Simulation summary

Y3SnN (Cmcm) / r2SCAN / free-carrier plasma frequency: 3.10 eV / v_F,rms: 3.91 ×10⁵ m/s / electrical resistivity times electron MFP: 22.9 ×10⁻¹⁶ Ω m² / smallest principal plasma frequency: 1.52 eV / maximum plasma frequency: 4.79 eV / best-axis ρλ: 10.7 ×10⁻¹⁶ Ω m²
HfZr2AuN (#123) / r2SCAN / free-carrier plasma frequency: 3.84 eV / v_F,rms: 4.30 ×10⁵ m/s / electrical resistivity times electron MFP: 14.7 ×10⁻¹⁶ Ω m² / smallest principal plasma frequency: 3.67 eV / maximum plasma frequency: 3.93 eV / best-axis ρλ: 14.2 ×10⁻¹⁶ Ω m²
Sc6Ir2Ga (#71) / r2SCAN / free-carrier plasma frequency: 1.63 eV / v_F,rms: 1.46 ×10⁵ m/s / electrical resistivity times electron MFP: 31.5 ×10⁻¹⁶ Ω m² / smallest principal plasma frequency: 1.30 eV / maximum plasma frequency: 1.79 eV / best-axis ρλ: 23.8 ×10⁻¹⁶ Ω m²
Ca3Rh2 (R-3) / r2SCAN / free-carrier plasma frequency: 1.93 eV / v_F,rms: 2.58 ×10⁵ m/s / electrical resistivity times electron MFP: 36.6 ×10⁻¹⁶ Ω m² / smallest principal plasma frequency: 1.83 eV / maximum plasma frequency: 2.12 eV / best-axis ρλ: 30.2 ×10⁻¹⁶ Ω m²
In2Hf3S6 (#12) / r2SCAN / free-carrier plasma frequency: 2.80 eV / v_F,rms: 4.70 ×10⁵ m/s / electrical resistivity times electron MFP: 32.3 ×10⁻¹⁶ Ω m² / smallest principal plasma frequency: 1.03 eV / maximum plasma frequency: 3.80 eV / best-axis ρλ: 20.5 ×10⁻¹⁶ Ω m²
La3Ni (#11) / r2SCAN / free-carrier plasma frequency: 2.75 eV / v_F,rms: 2.81 ×10⁵ m/s / electrical resistivity times electron MFP: 19.5 ×10⁻¹⁶ Ω m² / smallest principal plasma frequency: 2.33 eV / maximum plasma frequency: 3.40 eV / best-axis ρλ: 13.6 ×10⁻¹⁶ Ω m²
Ca2MgIn8 (#123) / r2SCAN / free-carrier plasma frequency: 5.81 eV / v_F,rms: 9.14 ×10⁵ m/s / electrical resistivity times electron MFP: 14.0 ×10⁻¹⁶ Ω m² / smallest principal plasma frequency: 5.74 eV / maximum plasma frequency: 5.95 eV / best-axis ρλ: 13.1 ×10⁻¹⁶ Ω m²
CaRh4P3 (P4/mmm) / r2SCAN / free-carrier plasma frequency: 3.45 eV / v_F,rms: 4.32 ×10⁵ m/s / electrical resistivity times electron MFP: 20.9 ×10⁻¹⁶ Ω m² / smallest principal plasma frequency: 3.40 eV / maximum plasma frequency: 3.54 eV / best-axis ρλ: 19.2 ×10⁻¹⁶ Ω m²
CaAu2Sn (#225) / r2SCAN / free-carrier plasma frequency: 6.27 eV / v_F,rms: 9.75 ×10⁵ m/s / electrical resistivity times electron MFP: 13.4 ×10⁻¹⁶ Ω m²
LiSrRu2O8 (C2/m) / r2SCAN / free-carrier plasma frequency: 0.70 eV / v_F,rms: 0.99 ×10⁵ m/s / electrical resistivity times electron MFP: 104 ×10⁻¹⁶ Ω m² / smallest principal plasma frequency: 0.50 eV / maximum plasma frequency: 0.89 eV / best-axis ρλ: 67.9 ×10⁻¹⁶ Ω m²
TiPd2Cu (#123) / r2SCAN / free-carrier plasma frequency: 4.16 eV / v_F,rms: 4.68 ×10⁵ m/s / electrical resistivity times electron MFP: 13.9 ×10⁻¹⁶ Ω m² / smallest principal plasma frequency: 3.67 eV / maximum plasma frequency: 4.38 eV / best-axis ρλ: 12.0 ×10⁻¹⁶ Ω m²
Pt3Ga2S2 (#166) / r2SCAN / free-carrier plasma frequency: 2.89 eV / v_F,rms: 4.21 ×10⁵ m/s / electrical resistivity times electron MFP: 27.0 ×10⁻¹⁶ Ω m² / smallest principal plasma frequency: 2.85 eV / maximum plasma frequency: 2.91 eV / best-axis ρλ: 25.3 ×10⁻¹⁶ Ω m²
MgZn3Al (#11) / r2SCAN / free-carrier plasma frequency: 6.42 eV / v_F,rms: 10.1 ×10⁵ m/s / electrical resistivity times electron MFP: 12.8 ×10⁻¹⁶ Ω m² / smallest principal plasma frequency: 5.95 eV / maximum plasma frequency: 7.08 eV / best-axis ρλ: 11.3 ×10⁻¹⁶ Ω m²
Fe5Co6Ga (#71) / r2SCAN / free-carrier plasma frequency: 5.82 eV / v_F,rms: 9.10 ×10⁵ m/s / electrical resistivity times electron MFP: 14.3 ×10⁻¹⁶ Ω m² / smallest principal plasma frequency: 5.70 eV / maximum plasma frequency: 5.92 eV / best-axis ρλ: 13.6 ×10⁻¹⁶ Ω m²
YNi2Al (#166) / r2SCAN / free-carrier plasma frequency: 5.53 eV / v_F,rms: 5.68 ×10⁵ m/s / electrical resistivity times electron MFP: 9.66 ×10⁻¹⁶ Ω m² / smallest principal plasma frequency: 3.99 eV / maximum plasma frequency: 6.16 eV / best-axis ρλ: 8.01 ×10⁻¹⁶ Ω m²
Mn2Fe7 (P-3m1) / r2SCAN / free-carrier plasma frequency: 5.48 eV / v_F,rms: 4.24 ×10⁵ m/s / electrical resistivity times electron MFP: 10.4 ×10⁻¹⁶ Ω m² / smallest principal plasma frequency: 5.39 eV / maximum plasma frequency: 5.64 eV / best-axis ρλ: 10.2 ×10⁻¹⁶ Ω m²